DFT results

* B2TeO6 (space group P-1): r2SCAN+rVV10 magnetic moment 0.00 μB per formula unit
* CsPtGa2 (space group P-3m1): r2SCAN+rVV10 magnetic moment 0.00 μB per formula unit